DFT results

At the DFT (r2SCAN) level, Tl$_2$CrHf$_2$S$_6$ [C2/m] shows a m$_e$*[010] of 0.53 m_0, an electron effective mass along [100] of 2.2 m_0 and a m$_e$* (⊥ ab) of 3.5 m_0.
At the DFT (r2SCAN) level, Ag$_4$SeS [P4mm] shows an in-plane (ab) electron effective mass of 0.16 m_0 and a m$_e$*[001] of 0.94 m_0.
At the r2SCAN+rVV10 level, C3H8AgN5O2 [P21, monoclinic] shows an effective electron mass at 2° to the a direction of 4.3 m_0.
At the r2SCAN+rVV10 level, Pb$_2$TeBr$_2$ [P$\bar{3}$m1] shows an in-plane (ab) electron effective mass of 0.20 m_0 and a m$_e$*[001] of 32 m_0.
According to r2SCAN+rVV10, Cs$_2$KAlBi$_2$ [Ibam] has a m$_e$*[001] of 0.13 m_0, an electron effective mass along [100] of 0.13 m_0 and a m$_e$*[010] of 0.17 m_0.
According to r2SCAN+rVV10, C$_{12}$H$_{10}$Hg [P2$_1$/c] has a m$_n$* at 17° to the bc-plane normal of 1.0 m_0, an electron effective mass in a direction tilted 17 degrees from the c axis of 1.4 m_0 and a m$_e$*[010] of 2.5 m_0.
According to DFT (r2SCAN), Rb$_2$Cu$_2$ThS$_4$ [C2/m] has a m$_e$*[010] of 0.69 m_0, a m$_e$*[001] of 0.70 m_0 and an effective mass of electrons normal to the (100) plane of 33 m_0.
At the DFT (r2SCAN) level, Na$_3$OsO$_4$ [P2/c] shows an electron effective mass in a direction tilted 7 degrees from the c axis of 13 m_0, a m$_e$*[010] of 14 m_0 and a m$_n$* at 7° to the bc-plane normal of 20 m_0.